Calculated properties

Formula	Symmetry	Functional	Remark	Result
BaAg2SiTe3S	Cm	HSE06+SOC	-	900 K thermoelectric power (TEP) without doping -33 uV/K
chalcopyrite GaInP2	-	r²SCAN+SOC	-	thermopower S (undoped, a direction, 900 K) -487 uV/K; thermopower S (undoped, c direction, 900 K) -441 uV/K
C15 Laves phase BaPd2	Fd-3m	HSE06+SOC	-	300 K thermoelectric power (TEP) without doping -29 uV/K; 600 K thermoelectric power (TEP) without doping -41 uV/K; 900 K thermoelectric power (TEP) without doping -43 uV/K
chalcopyrite cadmium silicon arsenide	-	HSE06+SOC	-	900 K thermoelectric power (TEP) without doping -512 uV/K
monoclinic Bi4CaS7	Cm	r²SCAN+SOC	The undoped crystal's own electrons and holes change the coefficient by 10 μV/K or more up to 10¹⁹ per cm³ at 900 K, and the second set's often at heavier doping and lower temperature too. Those values, of which some even have their sign reversed, hang on the gap, and on giving electrons and holes the same relaxation time. r2SCAN usually makes a gap too narrow. HSE06 gives these bands a gap of 1.00 eV	Seebeck coefficient along the maximum-conductivity direction at zero doping and T = 600 K -461 uV/K; Seebeck coefficient along the maximum-conductivity direction at zero doping and T = 900 K -358 uV/K; intrinsic Seebeck coefficient along the second most conductive axis at 600 K -261 uV/K; intrinsic Seebeck coefficient along the second most conductive axis at 900 K -215 uV/K; S (undoped, third-best conducting axis, 600 K) 574 uV/K; S (undoped, third-best conducting axis, 900 K) 398 uV/K
hexagonal AuBaSb	P63/mmc	r²SCAN+SOC	The undoped crystal's own electrons and holes change the coefficient by 10 μV/K or more up to 10²⁰ per cm³ at 300 K, up to 10²⁰ at 600 K and up to 10²⁰ at 900 K, and the second set's often at heavier doping and lower temperature too. Those values, of which some even have their sign reversed, hang on the overlap, and on giving electrons and holes the same relaxation time. r2SCAN can close a real gap	thermopower S (undoped, a direction, 300 K) 15 uV/K; thermopower S (undoped, a direction, 600 K) -8 uV/K; thermopower S (undoped, a direction, 900 K) -20 uV/K; thermopower S (undoped, c direction, 300 K) 41 uV/K
BaAgVS4	P21/m	r²SCAN+SOC	The undoped crystal's own electrons and holes change the coefficient by 10 μV/K or more up to 10¹⁸ per cm³ at 900 K, and the second set's often at heavier doping and lower temperature too. Those values hang on the gap, and on giving electrons and holes the same relaxation time. r2SCAN usually makes a gap too narrow	Seebeck coefficient along the maximum-conductivity direction at zero doping and T = 600 K 312 uV/K; Seebeck coefficient along the maximum-conductivity direction at zero doping and T = 900 K 195 uV/K; intrinsic Seebeck coefficient along the second most conductive axis at 900 K 177 uV/K
trigonal MgN2Zn2	P-3m1	HSE06+SOC	-	thermopower S (undoped, a direction, 900 K) -524 uV/K; thermopower S (undoped, c direction, 900 K) -728 uV/K
PbFCl-type FNdSe	-	hybrid DFT (HSE06)	-	900 K thermoelectric power (TEP) without doping -215 uV/K
Bi5CuS8	C2	r²SCAN+SOC	The undoped crystal's own electrons and holes change the coefficient by 10 μV/K or more up to 10²⁰ per cm³ at 300 K, up to 10²⁰ at 600 K and up to 10²¹ at 900 K, and the second set's often at heavier doping and lower temperature too. Those values, of which some even have their sign reversed, hang on the overlap, and on giving electrons and holes the same relaxation time. r2SCAN can close a real gap. HSE06 gives these bands a gap of 0.32 eV	Seebeck coefficient along the maximum-conductivity direction at zero doping and T = 300 K -82 uV/K; Seebeck coefficient along the maximum-conductivity direction at zero doping and T = 600 K -71 uV/K; Seebeck coefficient along the maximum-conductivity direction at zero doping and T = 900 K -67 uV/K; intrinsic Seebeck coefficient along the second most conductive axis at 300 K 40 uV/K; intrinsic Seebeck coefficient along the second most conductive axis at 600 K 40 uV/K; intrinsic Seebeck coefficient along the second most conductive axis at 900 K 37 uV/K
tetragonal Cd4SSeTe2	I-42m	HSE06+SOC	-	600 K thermoelectric power (TEP) without doping -674 uV/K; 900 K thermoelectric power (TEP) without doping -457 uV/K
tetragonal BiNNd2	P4/nmm	r²SCAN+SOC	The undoped crystal's own electrons and holes change the coefficient by 10 μV/K or more up to 10²⁰ per cm³ at 300 K, up to 10²¹ at 600 K and up to 10²¹ at 900 K, and the second set's often at heavier doping and lower temperature too. Those values, of which some even have their sign reversed, hang on the overlap, and on giving electrons and holes the same relaxation time. r2SCAN can close a real gap. In the DFT code and without spin-orbit coupling, HSE06 gives these bands no gap	thermopower S (undoped, a direction, 300 K) -18 uV/K; thermopower S (undoped, a direction, 600 K) -45 uV/K; thermopower S (undoped, a direction, 900 K) -64 uV/K; thermopower S (undoped, c direction, 300 K) 64 uV/K; thermopower S (undoped, c direction, 600 K) 89 uV/K; thermopower S (undoped, c direction, 900 K) 102 uV/K
triclinic AgScCr2O8·2H2O	P-1	r²SCAN+SOC	The undoped crystal's own electrons and holes change the coefficient by 10 μV/K or more up to 10¹⁸ per cm³ at 900 K, and the second set's often at heavier doping and lower temperature too. Those values hang on the gap, and on giving electrons and holes the same relaxation time. r2SCAN usually makes a gap too narrow. HSE06 gives these bands a gap of 2.81 eV; The holes are so heavy that they may hop rather than move in bands, which the calculation assumes	Seebeck coefficient along the maximum-conductivity direction at zero doping and T = 900 K -906 uV/K; intrinsic Seebeck coefficient along the second most conductive axis at 900 K -489 uV/K; S (undoped, third-best conducting axis, 900 K) -687 uV/K
Zn5Te4Se	P3m1	r²SCAN+SOC	The undoped crystal's own electrons and holes change the coefficient by 10 μV/K or more up to 10¹⁸ per cm³ at 900 K, and the second set's often at heavier doping and lower temperature too. Those values hang on the gap, and on giving electrons and holes the same relaxation time. r2SCAN usually makes a gap too narrow. HSE06 gives these bands a gap of 1.22 eV	thermopower S (undoped, a direction, 600 K) -221 uV/K; thermopower S (undoped, a direction, 900 K) -187 uV/K
monoclinic BiSbTe3	P2/m	HSE06+SOC	-	300 K thermoelectric power (TEP) without doping 77 uV/K; 600 K thermoelectric power (TEP) without doping 39 uV/K
half-Heusler NiSnTh	-	r²SCAN+SOC	The undoped crystal's own electrons and holes change the coefficient by 10 μV/K or more up to 10¹⁹ per cm³ at 300 K, up to 10²⁰ at 600 K and up to 10²⁰ at 900 K, and the second set's often at heavier doping and lower temperature too. Those values, of which some even have their sign reversed, hang on the gap, and on giving electrons and holes the same relaxation time. HSE06 gives these bands a gap of 0.20 eV	300 K thermoelectric power (TEP) without doping -19 uV/K; 600 K thermoelectric power (TEP) without doping -21 uV/K; 900 K thermoelectric power (TEP) without doping -27 uV/K